{"compound": "BaZrO₃", "space_group": "R3̄c", "method": "TM", "unit cell volume (hexagonal axes) [Å³]": 446.4, "number of atoms in the cell": 30, "volume per atom [Å³]": 14.88}